Computed values

r²SCAN+rVV10 run on Mg-terminated KMgF3(001) covered by Ag(001) (remark: this method failed a lab check: a work of adhesion's change between two substrates) finished: work of separation W_sep = 0.470 J/m², adhesion work (no more than twice the surface energy of the metal) = 0.473 J/m², wetting angle = 129 °
r²SCAN+rVV10 run on P63/mmc Zn(0001) on I4/mcm Pt3Ge(101) finished: work of separation W_sep = 2.52 J/m², minimum interfacial distance = 2.46 Å, work function of the film minus that of the substrate = -1.06 eV
r²SCAN+rVV10 run on monoclinic HfTe3(001)/fcc Ni(110) junction finished: work of separation W_sep = 1.62 J/m², minimum interfacial distance = 2.47 Å, work function of the film minus that of the substrate = 0.80 eV
r²SCAN+rVV10 run on body-centered cubic Li(100)/cubic Laves phase YNi2(100) junction finished: work of separation W_sep = 1.79 J/m², minimum interfacial distance = 2.58 Å, work function of the film minus that of the substrate = -1.01 eV
r²SCAN+rVV10 run on I41/amd Mg2NF(101) on Pnnm RuAs2(001) finished: work of separation W_sep = 1.20 J/m², minimum interfacial distance = 2.05 Å, dipole-induced potential shift at the interface = -2.24 eV
r²SCAN+rVV10 run on Mo(110) on Y2Si2O7(110) (thortveitite structure) (remark: this method failed a lab check: a work of adhesion's change between two substrates) finished: work of separation W_sep = 1.24 J/m², adhesion work (no more than twice the surface energy of the metal) = 1.24 J/m², wetting angle = 129 °
r²SCAN+rVV10 run on P42/mnm TiO2(100) on F-43m GaN(100) finished: work of separation W_sep = 3.31 J/m², minimum interfacial distance = 1.80 Å, dipole-induced potential shift at the interface = -1.18 eV
r²SCAN+rVV10 run on cubic SrS(100)/cubic PbS(100) junction finished: work of separation W_sep = 0.93 J/m², minimum interfacial distance = 2.98 Å
r²SCAN+rVV10 run on P63/mmc Co(10-11) on Pmc21 AlGaN2(010) [wurtzite (10-10)] (remark: this method failed a lab check: work of separation) finished: work of separation W_sep = 2.59 J/m²
r²SCAN+rVV10 run on tetragonal AgLaOS(001)/1:2 ordered perovskite Ba3MgNb2O9(01-11) junction finished: work of separation W_sep = 1.31 J/m², minimum interfacial distance = 2.16 Å, dipole-induced potential shift at the interface = 1.85 eV
r²SCAN+rVV10 run on cubic HfN(100)/monoclinic MoO2(10-1) junction finished: work of separation W_sep = 2.28 J/m², minimum interfacial distance = 1.99 Å, work function of the film minus that of the substrate = -2.60 eV
r²SCAN+rVV10 run on tetragonal Ga2AsP(112) [zincblende (110)]/cubic NbRuSb(110) junction finished: work of separation W_sep = 1.81 J/m², minimum interfacial distance = 2.48 Å, dipole-induced potential shift at the interface = 0.77 eV